DFT results

Crystal & Space group & System & Method & Result \\
\hline
ZrSe2 & R-3m & at 3 GPa & r2SCAN+D3(BJ) & volume 24 Å³ per atom \\
NaBaIr & R-3m & - & r2SCAN & D(EF) with spin-orbit interaction 0.62 per eV per atom \\
ZnTe & - & zinc–tellurium divacancy (VZn–VTe) & HSE06 & metastable (0/−) charge transition level above the VBM 2.13 eV; metastable (0/−) charge transition level below the CBM 0.10 eV; metastable (−/2−) charge transition level above the VBM 1.04 eV; metastable (−/2−) charge transition level below the CBM 1.19 eV \\
As2TeS2 & C2 & - & HSE06 & calculated direct band gap 2.36 eV \\
Nd3BiO4Cl4 & Pmm2 & - & HSE06 & ΔEf -2.7 eV atom⁻¹ \\
SrIn4Bi2 & C2/m & on the lattice of BaIn4Bi2 & r2SCAN & electronic DOS in a window of about ±0.2 eV centered on the Fermi energy 0.501 states/eV per atom \\
In3Ga2As2Sb3 & R3m & Ge substituting for As (next to 4 In), 1 in 8 & r2SCAN & unit-cell parameter a 4.379 Å; unit-cell parameter c 54.03 Å; average bond length at the dopant site (4 nearest neighbors) 2.603 Å; lattice volume change on a per-atom basis -0.232 % \\
MgZn4Se4Te & Imm2 & on the lattice of CdZn4Se4Te & HSE06 & calculated bandgap energy 2.0 eV \\
BiInS2 & R-3m & - & HSE06 & calculated bandgap energy 0.0 eV \\
Mg2HfO4 & C2/m & H at an interstitial site (H_i), in the growth that favours it most & r2SCAN with HSE06 band edges & formation energy for EF in the middle of the band gap 0.56 eV \\
LaVSe3 & Pnma & - & r2SCAN & NV (300 K) 6e+18 cm⁻³; splitting between the top valence band and the next same-spin band 0.16 eV; separation of the valence-band edges of the two spin channels 0.12 eV \\
PtAlF7 & P21/c & - & r2SCAN+rVV10 & shear modulus μ 31 GPa; tensile modulus 73 GPa \\
KTaF6 & Fm-3m & - & LDA & C11 66.53 GPa; C12 2.98 GPa; C44 0.27 GPa \\
NbP2 & C2/m & - & r2SCAN & ε″ (interband, 3 eV) 17; ε″ (interband, 5 eV) 19 \\
NaMo2O2Cl6 & C2/m & - & r2SCAN+U+rVV10 & net spin moment 0.0 μB/atom \\
KGaC2O6 & R-3 & - & LDA & ΔEf -1.9 eV atom⁻¹ \\